monoclinic C<sub>15</sub>H<sub>14</sub>N<sub>4</sub>O (No. 4) by r2SCAN+rVV10 => principal EFG component V<sub>zz</sub> at the O site 17.2 ×10²¹ V/m², asymmetry parameter η of the O EFG tensor 0.70, magnitude of the O quadrupole coupling constant 10.7 MHz, frequency of the uppermost O NQR line 2.96 MHz
Ac3SiSe2 (Immm) by r2SCAN+rVV10 => principal EFG component V<sub>zz</sub> at the Si site 1.07 ×10²¹ V/m², asymmetry parameter η of the Si EFG tensor 0.72, principal EFG component V<sub>zz</sub> at the Se site -1.55 ×10²¹ V/m², asymmetry parameter η of the Se EFG tensor 0.76
monoclinic ordered BaTe<sub>0.5</sub>Se<sub>0.25</sub>S<sub>0.25</sub> (No. 10) by r2SCAN+rVV10 => principal EFG component V<sub>zz</sub> at the Se site -1.60 ×10²¹ V/m², asymmetry parameter η of the Se EFG tensor 0.35, principal EFG component V<sub>zz</sub> at the S site -0.66 ×10²¹ V/m², asymmetry parameter η of the S EFG tensor 0.39, magnitude of the S quadrupole coupling constant 1.10 MHz, frequency of the uppermost S NQR line 0.564 MHz
tetragonal Al<sub>2</sub>RhMgBa (No. 123) by r2SCAN meta-GGA => principal EFG component V<sub>zz</sub> at the Ba site -0.95 ×10²¹ V/m², asymmetry parameter η of the Ba EFG tensor 0.00, magnitude of the Ba quadrupole coupling constant 5.39 MHz, frequency of the uppermost Ba NQR line 2.70 MHz, principal EFG component V<sub>zz</sub> at the Mg site -4.15 ×10²¹ V/m², asymmetry parameter η of the Mg EFG tensor 0.00
monoclinic TbHP<sub>4</sub>O<sub>12</sub> (No. 14) by r2SCAN meta-GGA => principal EFG component V<sub>zz</sub> at the H site 2.65 ×10²¹ V/m², asymmetry parameter η of the H EFG tensor 0.15, magnitude of the H quadrupole coupling constant 0.183 MHz, frequency of the uppermost H NQR line 0.144 MHz
trigonal PbCd<sub>2</sub>As<sub>2</sub> (No. 164) by r2SCAN+rVV10 => principal EFG component V<sub>zz</sub> at the Cd site 2.18 ×10²¹ V/m², asymmetry parameter η of the Cd EFG tensor 0.00, principal EFG component V<sub>zz</sub> at the Pb site 4.28 ×10²¹ V/m², asymmetry parameter η of the Pb EFG tensor 0.00, principal EFG component V<sub>zz</sub> at the As site -0.05 ×10²¹ V/m², asymmetry parameter η of the As EFG tensor 0.00
rhombohedral Hf<sub>2</sub>SbTe<sub>2</sub> (No. 166) by r2SCAN+rVV10 => principal EFG component V<sub>zz</sub> at the Hf site -3.94 ×10²¹ V/m², asymmetry parameter η of the Hf EFG tensor 0.00, magnitude of the Hf quadrupole coupling constant 321 MHz, frequency of the uppermost Hf NQR line 68.9 MHz, principal EFG component V<sub>zz</sub> at the Sb site -2.80 ×10²¹ V/m², asymmetry parameter η of the Sb EFG tensor 0.00
monoclinic MoMnLaCaO<sub>6</sub> (No. 7) by r2SCAN+U => principal EFG component V<sub>zz</sub> at the Ca site -2.59 ×10²¹ V/m², asymmetry parameter η of the Ca EFG tensor 0.38, magnitude of the Ca quadrupole coupling constant 2.55 MHz, frequency of the uppermost Ca NQR line 0.539 MHz, principal EFG component V<sub>zz</sub> at the La site -12.1 ×10²¹ V/m², asymmetry parameter η of the La EFG tensor 0.11